Calculated properties

We ran r2SCAN on orthorhombic Fe3Co3Si2 (Pmmm, no. 47) and found that its plasma frequency is 4.16 eV, its rms Fermi velocity is 5.21 ×10⁵ m/s, its resistivity times mean free path is 16.6 ×10⁻¹⁶ Ω m², its lowest plasma frequency is 4.02 eV, its highest plasma frequency is 4.31 eV and its resistivity times mean free path along best axis is 15.9 ×10⁻¹⁶ Ω m².

We ran r2SCAN on cubic Sc2NiPt (Fm-3m, no. 225) and found that its plasma frequency is 6.17 eV, its rms Fermi velocity is 6.23 ×10⁵ m/s and its resistivity times mean free path is 8.31 ×10⁻¹⁶ Ω m².

We ran r2SCAN on La6RhAg2C (P21/c) and found that its plasma frequency is 1.86 eV, its rms Fermi velocity is 1.96 ×10⁵ m/s, its resistivity times mean free path is 30.5 ×10⁻¹⁶ Ω m², its lowest plasma frequency is 1.70 eV, its highest plasma frequency is 1.99 eV and its resistivity times mean free path along best axis is 27.7 ×10⁻¹⁶ Ω m².

When SrGa2Sn (Pnma) is calculated with r2SCAN, the plasma frequency is 2.68 eV, the rms Fermi velocity is 5.16 ×10⁵ m/s, the resistivity times mean free path is 39.7 ×10⁻¹⁶ Ω m², the lowest plasma frequency is 1.63 eV, the highest plasma frequency is 3.98 eV and the resistivity times mean free path along best axis is 20.3 ×10⁻¹⁶ Ω m².

When Ti4GaSiN2 (P-6m2) is calculated with r2SCAN, the plasma frequency is 4.09 eV, the rms Fermi velocity is 4.17 ×10⁵ m/s, the resistivity times mean free path is 13.4 ×10⁻¹⁶ Ω m², the lowest plasma frequency is 2.91 eV, the highest plasma frequency is 4.57 eV and the resistivity times mean free path along best axis is 11.7 ×10⁻¹⁶ Ω m².

We ran r2SCAN on Y3Cu3Zn8 (Immm) and found that its plasma frequency is 3.66 eV, its rms Fermi velocity is 3.97 ×10⁵ m/s, its resistivity times mean free path is 16.6 ×10⁻¹⁶ Ω m², its lowest plasma frequency is 3.23 eV, its highest plasma frequency is 4.17 eV and its resistivity times mean free path along best axis is 13.7 ×10⁻¹⁶ Ω m².

We ran r2SCAN on orthorhombic Mn3Ge (Pmmn, no. 59) and found that its plasma frequency is 3.17 eV, its rms Fermi velocity is 3.15 ×10⁵ m/s, its resistivity times mean free path is 16.5 ×10⁻¹⁶ Ω m², its lowest plasma frequency is 2.63 eV, its highest plasma frequency is 3.53 eV and its resistivity times mean free path along best axis is 13.3 ×10⁻¹⁶ Ω m².

When cubic Ca6YSe8 (Fm-3m, no. 225) is calculated with r2SCAN+rVV10, the plasma frequency is 1.48 eV, the rms Fermi velocity is 2.15 ×10⁵ m/s and the resistivity times mean free path is 51.6 ×10⁻¹⁶ Ω m².

When La6P5F (C2/m) is calculated with r2SCAN+rVV10, the plasma frequency is 3.30 eV, the rms Fermi velocity is 6.13 ×10⁵ m/s, the resistivity times mean free path is 28.2 ×10⁻¹⁶ Ω m², the lowest plasma frequency is 3.06 eV, the highest plasma frequency is 3.44 eV and the resistivity times mean free path along best axis is 26.1 ×10⁻¹⁶ Ω m².

We ran r2SCAN on orthorhombic ScPdGa2 (Pnma, no. 62) and found that its plasma frequency is 3.68 eV, its rms Fermi velocity is 5.04 ×10⁵ m/s, its resistivity times mean free path is 18.7 ×10⁻¹⁶ Ω m², its lowest plasma frequency is 2.76 eV, its highest plasma frequency is 4.94 eV and its resistivity times mean free path along best axis is 10.2 ×10⁻¹⁶ Ω m².

We ran r2SCAN on monoclinic Ta4CN (C2/m, no. 12) and found that its plasma frequency is 5.53 eV, its rms Fermi velocity is 6.54 ×10⁵ m/s, its resistivity times mean free path is 11.4 ×10⁻¹⁶ Ω m², its lowest plasma frequency is 5.21 eV, its highest plasma frequency is 5.95 eV and its resistivity times mean free path along best axis is 10.2 ×10⁻¹⁶ Ω m².

When Zr3NiCuAuAl3 (P-6) is calculated with r2SCAN, the plasma frequency is 2.34 eV, the rms Fermi velocity is 3.12 ×10⁵ m/s, the resistivity times mean free path is 29.3 ×10⁻¹⁶ Ω m², the lowest plasma frequency is 1.61 eV, the highest plasma frequency is 3.34 eV and the resistivity times mean free path along best axis is 14.5 ×10⁻¹⁶ Ω m².

We ran r2SCAN on monoclinic Nb4V3Mo4 (C2/m, no. 12) and found that its plasma frequency is 5.76 eV, its rms Fermi velocity is 4.68 ×10⁵ m/s, its resistivity times mean free path is 7.60 ×10⁻¹⁶ Ω m², its lowest plasma frequency is 5.29 eV, its highest plasma frequency is 6.43 eV and its resistivity times mean free path along best axis is 6.31 ×10⁻¹⁶ Ω m².

When SrPt2In7 (I4/mmm) is calculated with r2SCAN, the plasma frequency is 5.53 eV, the rms Fermi velocity is 7.81 ×10⁵ m/s, the resistivity times mean free path is 13.6 ×10⁻¹⁶ Ω m², the lowest plasma frequency is 4.41 eV, the highest plasma frequency is 6.01 eV and the resistivity times mean free path along best axis is 11.7 ×10⁻¹⁶ Ω m².

We ran r2SCAN on orthorhombic Ba2SrAl2Si2 (Immm, no. 71) and found that its plasma frequency is 2.16 eV, its rms Fermi velocity is 4.21 ×10⁵ m/s, its resistivity times mean free path is 45.1 ×10⁻¹⁶ Ω m², its lowest plasma frequency is 0.63 eV, its highest plasma frequency is 3.03 eV and its resistivity times mean free path along best axis is 23.7 ×10⁻¹⁶ Ω m².

When tetragonal HfMoSn4 (I4/mcm, no. 140) is calculated with r2SCAN, the plasma frequency is 2.66 eV, the rms Fermi velocity is 6.33 ×10⁵ m/s, the resistivity times mean free path is 46.1 ×10⁻¹⁶ Ω m², the lowest plasma frequency is 2.65 eV, the highest plasma frequency is 2.70 eV and the resistivity times mean free path along best axis is 44.5 ×10⁻¹⁶ Ω m².

When cubic BiMn6O8(PO4) (F-43m, no. 216) is calculated with r2SCAN+U, the plasma frequency is 1.40 eV, the rms Fermi velocity is 1.89 ×10⁵ m/s, the resistivity times mean free path is 50.0 ×10⁻¹⁶ Ω m² and the spin polarisation of current is 100 %.

When orthorhombic BaPd4P2 (Cmmm, no. 65) is calculated with r2SCAN, the plasma frequency is 3.84 eV, the rms Fermi velocity is 4.17 ×10⁵ m/s, the resistivity times mean free path is 14.9 ×10⁻¹⁶ Ω m², the lowest plasma frequency is 3.41 eV, the highest plasma frequency is 4.38 eV and the resistivity times mean free path along best axis is 11.0 ×10⁻¹⁶ Ω m².

We ran r2SCAN on Ti2Pt9Au (P4/mmm) and found that its plasma frequency is 4.22 eV, its rms Fermi velocity is 3.84 ×10⁵ m/s, its resistivity times mean free path is 12.1 ×10⁻¹⁶ Ω m², its lowest plasma frequency is 2.95 eV, its highest plasma frequency is 4.73 eV and its resistivity times mean free path along best axis is 10.1 ×10⁻¹⁶ Ω m².

We ran r2SCAN on TiFeP (P-62m) and found that its plasma frequency is 1.85 eV, its rms Fermi velocity is 1.91 ×10⁵ m/s, its resistivity times mean free path is 29.8 ×10⁻¹⁶ Ω m², its lowest plasma frequency is 1.24 eV, its highest plasma frequency is 2.69 eV and its resistivity times mean free path along best axis is 15.5 ×10⁻¹⁶ Ω m².

When monoclinic Hf4CTe5 (C2/m, no. 12) is calculated with r2SCAN, the plasma frequency is 2.59 eV, the rms Fermi velocity is 3.72 ×10⁵ m/s, the resistivity times mean free path is 29.2 ×10⁻¹⁶ Ω m², the lowest plasma frequency is 1.42 eV, the highest plasma frequency is 3.67 eV and the resistivity times mean free path along best axis is 15.5 ×10⁻¹⁶ Ω m².

We ran r2SCAN on tetragonal SrCoAgP (P4/nmm, no. 129) and found that its plasma frequency is 3.73 eV, its rms Fermi velocity is 5.06 ×10⁵ m/s, its resistivity times mean free path is 20.2 ×10⁻¹⁶ Ω m², its lowest plasma frequency is 1.04 eV, its highest plasma frequency is 4.51 eV and its resistivity times mean free path along best axis is 14.1 ×10⁻¹⁶ Ω m².

When Dy4FeGa12 (Im-3m) is calculated with r2SCAN, the plasma frequency is 4.01 eV, the rms Fermi velocity is 6.39 ×10⁵ m/s, the resistivity times mean free path is 21.0 ×10⁻¹⁶ Ω m² and the spin polarisation of current is -23 %.

We ran r2SCAN on tetragonal Cr3GaN (P-4m2, no. 115) and found that its plasma frequency is 2.80 eV, its rms Fermi velocity is 2.77 ×10⁵ m/s, its resistivity times mean free path is 18.7 ×10⁻¹⁶ Ω m², its lowest plasma frequency is 1.56 eV, its highest plasma frequency is 3.25 eV and its resistivity times mean free path along best axis is 14.7 ×10⁻¹⁶ Ω m².

We ran r2SCAN on tetragonal Sc2PdGe2 (P4/mbm, no. 127) and found that its plasma frequency is 2.90 eV, its rms Fermi velocity is 3.10 ×10⁵ m/s, its resistivity times mean free path is 19.9 ×10⁻¹⁶ Ω m², its lowest plasma frequency is 2.76 eV, its highest plasma frequency is 3.15 eV and its resistivity times mean free path along best axis is 15.5 ×10⁻¹⁶ Ω m².

We ran r2SCAN on monoclinic TaRh2Ir8 (C2/m, no. 12) and found that its plasma frequency is 4.66 eV, its rms Fermi velocity is 3.64 ×10⁵ m/s, its resistivity times mean free path is 9.07 ×10⁻¹⁶ Ω m², its lowest plasma frequency is 4.57 eV, its highest plasma frequency is 4.74 eV and its resistivity times mean free path along best axis is 8.44 ×10⁻¹⁶ Ω m².

When orthorhombic Ti3Cu3Ga2 (Pmmm, no. 47) is calculated with r2SCAN, the plasma frequency is 3.74 eV, the rms Fermi velocity is 3.96 ×10⁵ m/s, the resistivity times mean free path is 14.7 ×10⁻¹⁶ Ω m², the lowest plasma frequency is 3.38 eV, the highest plasma frequency is 4.11 eV and the resistivity times mean free path along best axis is 13.0 ×10⁻¹⁶ Ω m².

We ran r2SCAN on MgMnNiRh (F-43m) and found that its plasma frequency is 4.99 eV, its rms Fermi velocity is 5.91 ×10⁵ m/s, its resistivity times mean free path is 12.1 ×10⁻¹⁶ Ω m² and its spin polarisation of current is 3 %.

We ran r2SCAN on orthorhombic TiPTe (Immm, no. 71) and found that its plasma frequency is 1.16 eV, its rms Fermi velocity is 3.54 ×10⁵ m/s, its resistivity times mean free path is 136 ×10⁻¹⁶ Ω m², its lowest plasma frequency is 1.04 eV, its highest plasma frequency is 1.30 eV and its resistivity times mean free path along best axis is 113 ×10⁻¹⁶ Ω m².

We ran r2SCAN on Au8Zn2Si (Immm) and found that its plasma frequency is 6.62 eV, its rms Fermi velocity is 10.1 ×10⁵ m/s, its resistivity times mean free path is 11.9 ×10⁻¹⁶ Ω m², its lowest plasma frequency is 5.88 eV, its highest plasma frequency is 7.19 eV and its resistivity times mean free path along best axis is 10.1 ×10⁻¹⁶ Ω m².

When trigonal Hf6In2N (P-3m1, no. 164) is calculated with r2SCAN, the plasma frequency is 2.34 eV, the rms Fermi velocity is 2.60 ×10⁵ m/s, the resistivity times mean free path is 26.3 ×10⁻¹⁶ Ω m², the lowest plasma frequency is 2.31 eV, the highest plasma frequency is 2.39 eV and the resistivity times mean free path along best axis is 25.8 ×10⁻¹⁶ Ω m².

When SrPt2Al5 (Immm) is calculated with r2SCAN, the plasma frequency is 4.80 eV, the rms Fermi velocity is 7.59 ×10⁵ m/s, the resistivity times mean free path is 17.9 ×10⁻¹⁶ Ω m², the lowest plasma frequency is 4.19 eV, the highest plasma frequency is 5.54 eV and the resistivity times mean free path along best axis is 13.8 ×10⁻¹⁶ Ω m².